According to PBEsol, Na2SnZrS4 (sodium tin zirconium sulfide) (P2/m, no. 10) (remark: without LO-TO splitting) has a top optical phonon of 295 cm⁻¹.